First-principles data

Crystal	Space group	Theory	Result
InAl	Pmmn	hybrid DFT (HSE06)	unit cell volume 91.72 Å³; number of formula units Z 2; volume per atom 22.93 Å³
PdNi3	Cmmm	DFT (PBE)	volume of the unit cell 97.19 Å³; number of formula units Z 2
Na2Ti4O9	C2/m	DFT (r2SCAN)	unit cell volume 348.6 Å³; number of atoms in the cell 30
CuAu-ordered AlGaAs2	P-4m2	DFT (r2SCAN)	unit cell volume 91.31 Å³; number of atoms in the cell 4
CO2	Cc	DFT (PBEsol)	volume of the unit cell (24 atoms) 190.0 Å³
Co2Al2S5	Pm	r2SCAN+rVV10	unit cell volume 1356 Å³; number of formula units Z 8
Ba2MgCrO6	Fm-3m	PET-MAD-S 1.6 (machine-learned potential)	unit cell volume 498.1 Å³; number of atoms in the cell 40
K2Cd2Si2O7	C2221	PBE0	volume of the conventional unit cell (52 atoms) 807.0 Å³